Computed values

r2SCAN + SOC run on HfS2 (space group P63/mmc), hole transport (remark: The undoped crystal's own electrons and holes change the coefficient by 10 μV/K or more up to 10¹⁸ per cm³ at 900 K, and the second set's often at heavier doping and lower temperature too. Those values hang on the gap, and on giving electrons and holes the same relaxation time. r2SCAN usually makes a gap too narrow. HSE06 gives these bands a gap of 1.82 eV) finished: thermopower at 300 K for a doping level of 1e+18 cm⁻³ = 628 μV K⁻¹, thermopower at 300 K for a doping level of 1e+19 cm⁻³ = 430 μV K⁻¹, thermopower at 300 K for a doping level of 1e+20 cm⁻³ = 236 μV K⁻¹, thermopower at 300 K for a doping level of 1e+21 cm⁻³ = 65 μV K⁻¹
r2SCAN + SOC run on Fe2VAl (space group Fm-3m), holes (remark: The undoped crystal's own electrons and holes change the coefficient by 10 μV/K or more up to 10¹⁹ per cm³ at 300 K, up to 10²⁰ at 600 K and up to 10²⁰ at 900 K, and the second set's often at heavier doping and lower temperature too. Those values, of which some even have their sign reversed, hang on the gap, and on giving electrons and holes the same relaxation time) finished: thermopower at 300 K for a doping level of 1e+18 cm⁻³ = -57 μV K⁻¹, thermopower at 300 K for a doping level of 1e+19 cm⁻³ = 282 μV K⁻¹, thermopower at 300 K for a doping level of 1e+20 cm⁻³ = 178 μV K⁻¹, thermopower at 300 K for a doping level of 1e+21 cm⁻³ = 62 μV K⁻¹
HSE06 + SOC run on Sr2Ca3P4 (space group P21/c), hole transport finished: thermopower at 300 K for a doping level of 1e+18 cm⁻³ = 580 μV K⁻¹, thermopower at 300 K for a doping level of 1e+19 cm⁻³ = 384 μV K⁻¹, thermopower at 300 K for a doping level of 1e+20 cm⁻³ = 205 μV K⁻¹, thermopower at 300 K for a doping level of 1e+21 cm⁻³ = 78 μV K⁻¹
r2SCAN + SOC run on Ba2Mg2Sb3 (space group C2/m), hole transport (remark: The undoped crystal's own electrons and holes change the coefficient by 10 μV/K or more up to 10¹⁸ per cm³ at 600 K and up to 10¹⁹ at 900 K, and the second set's often at heavier doping and lower temperature too. Those values hang on the gap, and on giving electrons and holes the same relaxation time. r2SCAN usually makes a gap too narrow. HSE06 gives these bands a gap of 0.68 eV) finished: thermopower at 300 K for a doping level of 1e+18 cm⁻³ = 501 μV K⁻¹, thermopower at 300 K for a doping level of 1e+19 cm⁻³ = 303 μV K⁻¹, thermopower at 300 K for a doping level of 1e+20 cm⁻³ = 114 μV K⁻¹
r2SCAN + SOC run on elpasolite Cs2NaScF6 (space group Fm-3m), negative charge carriers (e⁻) (remark: The electrons are so heavy that they may hop rather than move in bands, which the calculation assumes) finished: thermopower at 300 K for a doping level of 1e+18 cm⁻³ = -852 μV K⁻¹, thermopower at 300 K for a doping level of 1e+19 cm⁻³ = -654 μV K⁻¹, thermopower at 300 K for a doping level of 1e+20 cm⁻³ = -456 μV K⁻¹, thermopower at 300 K for a doping level of 1e+21 cm⁻³ = -259 μV K⁻¹
r2SCAN + SOC run on Ba3SrTi4O12 (space group I4mm), hole transport finished: thermopower at 300 K for a doping level of 1e+18 cm⁻³ = 638 μV K⁻¹, thermopower at 300 K for a doping level of 1e+19 cm⁻³ = 440 μV K⁻¹, thermopower at 300 K for a doping level of 1e+20 cm⁻³ = 247 μV K⁻¹, thermopower at 300 K for a doping level of 1e+21 cm⁻³ = 77 μV K⁻¹
r2SCAN + SOC run on ZrTi2N4 (space group Cmcm), negative charge carriers (e⁻) (remark: The undoped crystal's own electrons and holes change the coefficient by 10 μV/K or more up to 10²⁰ per cm³ at 300 K, up to 10²¹ at 600 K and up to 10²¹ at 900 K, and the second set's often at heavier doping and lower temperature too. Those values, of which some even have their sign reversed, hang on the overlap, and on giving electrons and holes the same relaxation time. r2SCAN can close a real gap. HSE06 gives these bands no gap) finished: thermopower at 300 K for a doping level of 1e+18 cm⁻³ = 2 μV K⁻¹, thermopower at 300 K for a doping level of 1e+19 cm⁻³ = 2 μV K⁻¹, thermopower at 300 K for a doping level of 1e+20 cm⁻³ = 2 μV K⁻¹, thermopower at 300 K for a doping level of 1e+21 cm⁻³ = -17 μV K⁻¹
r2SCAN + SOC run on AgTaTeO6 (space group P-31c), hole transport (remark: The undoped crystal's own electrons and holes change the coefficient by 10 μV/K or more up to 10¹⁹ per cm³ at 900 K, and the second set's often at heavier doping and lower temperature too. Those values, of which some even have their sign reversed, hang on the gap, and on giving electrons and holes the same relaxation time. r2SCAN usually makes a gap too narrow. HSE06 gives these bands a gap of 2.26 eV) finished: thermopower at 300 K for a doping level of 1e+18 cm⁻³ = 692 μV K⁻¹, thermopower at 300 K for a doping level of 1e+19 cm⁻³ = 494 μV K⁻¹, thermopower at 300 K for a doping level of 1e+20 cm⁻³ = 300 μV K⁻¹, thermopower at 300 K for a doping level of 1e+21 cm⁻³ = 132 μV K⁻¹
r2SCAN + SOC run on PtS2 (space group R-3m), hole transport (remark: The undoped crystal's own electrons and holes change the coefficient by 10 μV/K or more up to 10¹⁹ per cm³ at 900 K, and the second set's often at heavier doping and lower temperature too. Those values, of which some even have their sign reversed, hang on the gap, and on giving electrons and holes the same relaxation time. r2SCAN usually makes a gap too narrow. HSE06 gives these bands a gap of 1.55 eV) finished: thermopower at 300 K for a doping level of 1e+18 cm⁻³ = 692 μV K⁻¹, thermopower at 300 K for a doping level of 1e+19 cm⁻³ = 494 μV K⁻¹, thermopower at 300 K for a doping level of 1e+20 cm⁻³ = 295 μV K⁻¹, thermopower at 300 K for a doping level of 1e+21 cm⁻³ = 93 μV K⁻¹
HSE06 + SOC run on KNaGeO3 (space group Pna21), negative charge carriers (e⁻) finished: thermopower at 300 K for a doping level of 1e+18 cm⁻³ = -386 μV K⁻¹, thermopower at 300 K for a doping level of 1e+19 cm⁻³ = -197 μV K⁻¹, thermopower at 300 K for a doping level of 1e+20 cm⁻³ = -60 μV K⁻¹
r2SCAN + SOC run on RbSn2(PO4)3 (space group R-3), negative charge carriers (e⁻) finished: thermopower at 300 K for a doping level of 1e+18 cm⁻³ = -410 μV K⁻¹, thermopower at 300 K for a doping level of 1e+19 cm⁻³ = -219 μV K⁻¹, thermopower at 300 K for a doping level of 1e+20 cm⁻³ = -72 μV K⁻¹
HSE06 + SOC run on BaCaSi (space group P4/nmm), negative charge carriers (e⁻) finished: thermopower at 300 K for a doping level of 1e+18 cm⁻³ = -326 μV K⁻¹, thermopower at 300 K for a doping level of 1e+19 cm⁻³ = -149 μV K⁻¹, thermopower at 300 K for a doping level of 1e+20 cm⁻³ = -47 μV K⁻¹